According to DFT (r2SCAN), Ca2 Ga4 Sr1 (Immm) has a conventional cell volume (14 atoms) of 367.9 Å³ and a volume per atom of 26.28 Å³.
According to DFT (r2SCAN), F6 Na1 Sc1 Tl2 (Fm-3m) has a conventional cell volume of 628.8 Å³, a number of formula units Z of 4 and a volume per atom of 15.72 Å³.
At the DFT (r2SCAN) level, Ge2 La1 Pd2 (I4/mmm) shows a conventional cell volume of 194.6 Å³ and a number of atoms in the cell of 10.
According to HISS, Pt1 V5 (Cmmm) has a conventional cell volume of 156.5 Å³, a number of atoms in the cell of 12 and a volume per atom of 13.04 Å³.
According to DFT (r2SCAN), MgInSi (P-1) has a conventional cell volume (Z = 24) of 1586 Å³.
According to hybrid DFT (HSE06), Ge2 La1 Ru2 Sr1 (P4mm) has a conventional cell volume (Z = 1) of 137.6 Å³.
At the DFT (PBEsol) level, Be1 Mg1 Te3 Zn1 (P3m1) shows a conventional cell volume of 165.4 Å³ and a number of formula units Z of 1.
At the DFT (PBEsol) level, In3 Ni2 Sr1 (P6/mmm) shows a conventional cell volume (6 atoms) of 123.5 Å³.